Computed values

Compound; Space group; Case; measured; Theory; Remark; Result
BeO; P42/mnm; -1% biaxial strain in the (110) plane; "unstrained BeO (P63mc): refractive index = 1.679 (long-wavelength limit, n infinity); unstrained BeO (wurtzite, P63mc): exciton binding energy = 175 meV"; G0W0+BSE; -; "binding energy of the lowest direct exciton 0.743 eV; refractive index at 589 nm with excitons 1.704"
Rb₄I₇Cl; Amm2; -; -; HSE; -; "density 3.235 g/cm³; mean distance to the nearest neighbour 3.208 Å; lattice constant a 7.227 Å; lattice constant b 7.212 Å; lattice constant c 24.93 Å; mean distance from Cl to its nearest neighbour 2.448 Å"
Cu₄PdSc₅; P4/mmm; -; -; r²SCAN; -; "width of hyperbolic range 0.00 eV; mean interband ε2 from 800 to 2500 nm 21"
InAgF₅; Immm; -; -; r2SCAN shifted to the HSE06 gap; -; "calculated onset above band gap 0.24 eV; onset of direct absorption at 10 per μm 3.04 eV; direct absorption at 589 nm 0.00 per μm; efficiency of an ideal solar cell 0.5 μm thick by direct absorption 5.8 %"
H₃O₅LiS; Pna2₁; -; -; HSE; -; calculated least direct gap 7.69 eV
C6H8BaO10S2; P-1; -; -; r2SCAN+rVV10; -; "elastic constant (C45) 3.9 GPa; elastic constant (C46) 1.5 GPa; elastic constant (C56) 3.4 GPa"
Fe₄₅Co₁₅Ta₁₃B₂₇ glass; -; -; -; r²SCAN; a learned potential made the glass; density 9.37 g/cm³
C₃₄H₂₀N₂O₈; P1̄; -; -; r2SCAN+rVV10; -; "mean Bader basin volume (C) 9.4 Å³; mean Bader basin volume (H) 5.9 Å³; mean Bader basin volume (O) 18.1 Å³; mean Bader basin volume (N) 11.0 Å³"
VAgAu; Cm; 1 + 1 superlattice; -; r²SCAN; -; energy of formation 0.16 eV per atom
Sn₂Cr; Fddd; -; -; r²SCAN; -; "field gradient Vzz (Cr) -2.41 ×10²¹ V/m²; field gradient's asymmetry (Cr) 0.32; quadrupole coupling size (Cr) 8.73 MHz; highest NQR line (Cr) 4.44 MHz"
beta-sodium gallate; -; nitrogen-on-oxygen substitution, site 4a at 0.11 0.16 0.44; -; r2SCAN with HSE06 band edges; -; "transition level above valence band (+1/0) 1.11 eV; transition level below conduction band (+1/0) 3.55 eV; transition level above valence band (0/-1) 3.10 eV; transition level below conduction band (0/-1) 1.56 eV"
InNaSb₂; P2₁; -; -; r2SCAN+rVV10; -; "lattice thermal conductivity along a at 300 K by the Boltzmann equation in r2SCAN 0.69 W/(m K); lattice thermal conductivity along b at 300 K by the Boltzmann equation in r2SCAN 0.59 W/(m K); lattice thermal conductivity along c at 300 K by the Boltzmann equation in r2SCAN 0.29 W/(m K); free path beyond which half of the heat is carried at 300 K by the Boltzmann equation in r2SCAN 13.9 nm; mean lattice thermal conductivity with one isotope of each element at 300 K by the Boltzmann equation in r2SCAN 0.52 W/(m K); share of the heat-carrying phonons' scattering that is by four-phonon collisions at 300 K by the Boltzmann equation in r2SCAN 21.3 %"
C₂₀H₁₄N₂; P1̄; at 3 GPa; -; non-SCC DFTB+LJ (tight binding); doubtful; hole mass (harmonic mean over directions) 8.203 m_e
Sr₃SiO(100) [Pnma] on top of indium phosphide (110) [F4̄3m]; -; -; -; r2SCAN+rVV10; -; "work of separation 1.32 J/m²; shortest distance across 2.52 Å"
TlKRb₂Br₄; P2/m; -; -; r2SCAN+rVV10; -; "electrons per atom (filled shells, Rb 4p) 6.0; band centre from the valence band top (filled shells, Rb 4p) -9.46 eV; electrons per atom (filled shells, K 3p) 6.0; band centre from the valence band top (filled shells, K 3p) -12.16 eV; electrons per atom (filled shells, Tl 6s) 2.0; band centre from the valence band top (filled shells, Tl 6s) -3.21 eV"
ZnCu₂Ni; I4̄m2; -; -; r²SCAN; -; "elastic constant (C11) 215 GPa; elastic constant (C12) 137 GPa; elastic constant (C13) 147 GPa; elastic constant (C33) 204 GPa; elastic constant (C44) 101 GPa; elastic constant (C66) 96.2 GPa"
kotoite-type nickel orthoborate; -; -; -; r2SCAN+U; -; "vibrational free energy (50 K) 94 meV/atom; vibrational free energy (100 K) 93 meV/atom; vibrational free energy (200 K) 88 meV/atom; vibrational free energy (298 K) 76 meV/atom; vibrational free energy (600 K) 9 meV/atom; vibrational free energy (1000 K) -132 meV/atom"
lanthanum aluminate (110) [Pm3̄m] on top of tantalum(110) [Im3̄m]; -; -; -; r2SCAN+rVV10; this method missed its lab check; "static permittivity of the film's bulk crystal along the normal 29.5; electronic permittivity of the film's bulk crystal along the normal 4.48"
Al₂InMg₈; Imm2; -; -; r²SCAN; -; resistivity times mean free path along worst axis 14.7 ×10⁻¹⁶ Ω m²
Cu₂YBa₂F₁₁; P3₂; -; -; r2SCAN+U; -; calculated least direct gap 3.32 eV
TiMnCoGe; F-43m; -; -; r²SCAN; -; "elastic constant (C11) 395 GPa; elastic constant (C12) 135 GPa; elastic constant (C44) 136 GPa"
Pb₂AlHf₅; I4/mcm; -; -; r²SCAN; -; volume 21.5 Å³ per atom
ZrBaN₂ (100); P4/nmm; 4.1 Å film; -; MACE-MPA-0 (machine-learned potential); -; surface energy 0.75 J/m²
ZrCuSn2; P4/nmm; -; -; r²SCAN; -; "elastic constant (C11) 161 GPa; elastic constant (C12) 75.3 GPa; elastic constant (C13) 74.8 GPa; elastic constant (C33) 139 GPa; elastic constant (C44) 46.2 GPa; elastic constant (C66) 67.8 GPa"
HfFr₂S₃; Cmcm; -; -; r2SCAN+rVV10 shifted to the HSE06 gap; -; "onset of direct absorption at 1 per μm 2.99 eV; calculated onset above band gap 0.00 eV; onset of direct absorption at 10 per μm 3.09 eV; direct absorption at 589 nm 0.00 per μm; efficiency of an ideal solar cell 0.5 μm thick by direct absorption 4.6 %"
Pd₂IrV; Ama2; -; -; r²SCAN; -; resistivity times mean free path along worst axis 46.2 ×10⁻¹⁶ Ω m²
Y₃La₅P₈; R3̄m; -; -; r2SCAN+rVV10; -; "shear modulus 53.0 GPa; Young's modulus 131 GPa; Poisson ratio 0.23; density 4.86 g/cm³; hydrostatic bulk modulus 81.5 GPa; universal anisotropy index 0.54"
PdIr₅V₂; Amm2; -; -; r²SCAN; -; states at Fermi level with spin-orbit coupling 0.52 per eV per atom
Mn₂P₃O₁₂; R3̄; -; -; r2SCAN+U; -; "mean Bader basin volume (Mn) 6.5 Å³; mean Bader basin volume (P) 2.8 Å³; mean Bader basin volume (O) 14.7 Å³"
InAlFe₃Si₃; P1̄; -; -; SevenNet-0 (machine-learned potential); -; energy of formation -0.36 eV per atom
C₈H₆N₂O₂; P1̄; -; -; r2SCAN+rVV10; -; "hole mass (at 8° from a) 2.5 m_e; hole mass (at 4° from b) 5.1 m_e; hole mass (at 4° from the normal to the ab plane) 26 m_e"
Al₂Ag₂SeS₃; C2; sulfur vacancy, site 4c at 0.25 0.27 0.7; -; r2SCAN with HSE06 band edges; -; "unpaired electrons (charge +2) 0.00; unpaired electrons (charge 0) 0.00; unpaired electrons (charge -1) 1"